Computed values

1. Mg2CdSb2 in P-4m2: r²SCANh magnetic moment 0.00 μ_B/atom
2. trigonal Cd in P-3m1: r2SCAN magnetic moment 0.00 μ_B/atom
3. trigonal lithium nickel silicide LiNiSi in P-3m1: PBE magnetic moment 0.00 μ_B/atom
4. rhombohedral Ga(H2PO2)3 in R-3c: r2SCAN magnetic moment 0.00 μ_B/atom
5. K2MgH4 in I4/mmm: r2SCAN magnetic moment 0.00 μ_B/atom
6. Cs2TlBiH2 in Imm2: r2SCAN magnetic moment 0.00 μ_B/atom
7. orthorhombic K2Si2O5 in Fdd2: r²SCAN+rVV10 magnetic moment 0.00 μ_B/atom
8. orthorhombic mercury niobium sulfide HgNbS2 in Pmc21: r²SCAN+rVV10 magnetic moment 0.00 μ_B/atom
9. CsSb2F7 in Fmm2: r2SCAN magnetic moment 0.00 μ_B/atom
10. cubic lithium yttrium technetium hydride LiY2TcH6 in Fm-3m: r2SCAN (remark: the magnetic order is undecided) magnetic moment 0.00 μ_B/atom
11. BaMg2Pt in Cmcm: PBE magnetic moment 0.00 μ_B/atom
12. TaFeP in Pnma: r2SCAN magnetic moment 0.00 μ_B/atom
13. CsSi2BO6 in P1: r2SCAN magnetic moment 0.00 μ_B/atom
14. rhombohedral lithium hydride Li4H in R-3m: r2SCAN magnetic moment 0.00 μ_B/atom
15. CdClF in P213: BEEF-vdW magnetic moment 0.00 μ_B/atom
16. Ba4Pd3Si2P3 in R3: r2SCAN magnetic moment 0.00 μ_B/atom
17. monoclinic sodium tin oxide Na2SnO3 in C2/c: r²SCAN+rVV10 magnetic moment 0.00 μ_B/atom
18. rhombohedral Mg3POBr in R3m: r2SCAN magnetic moment 0.00 μ_B/atom
19. HfGe3 in Cmcm: LDA magnetic moment 0.00 μ_B/atom
20. hexagonal Li2SrMg3 intermetallic in P6/mmm: r2SCAN magnetic moment 0.00 μ_B/atom
21. orthorhombic FeO(OH) in I212121: r²SCAN+U magnetic moment 0.00 μ_B/atom
22. orthorhombic thallium copper zirconium sulfide TlCuZrS3 in Cmcm: HSE06 magnetic moment 0.00 μ_B/atom
23. orthorhombic CoNiCu intermetallic in Imm2: PBEsol magnetic moment 0.74 μ_B/atom
24. CsKBr2 in Fm-3m: r²SCAN+rVV10 magnetic moment 0.00 μ_B/atom
25. monoclinic rubidium oxide Rb2O in P21/c: r2SCAN magnetic moment 0.00 μ_B/atom
26. tetragonal calcium nickel silicide CaNi2Si5 in P4mm: r2SCAN magnetic moment 0.00 μ_B/atom
27. tetragonal titanium antimonide TiSb2 in I4/mcm: r2SCAN magnetic moment 0.00 μ_B/atom
28. tetragonal ordered Hf0.25Zr0.75Os in I4/mmm: r2SCAN magnetic moment 0.00 μ_B/atom
29. trigonal lanthanum tin tantalum oxide LaSnTaO6 in P321: PBEsol magnetic moment 0.00 μ_B/atom
30. rhombohedral MoSe2: r²SCAN+D4 magnetic moment 0.00 μ_B/atom
31. orthorhombic MoMn intermetallic in Cmmm, +1% uniaxial deformation along [100]: PBEsol magnetic moment 0.67 μ_B/atom
32. tetragonal TiRuCN in P4/mmm: PBEsol magnetic moment 0.05 μ_B/atom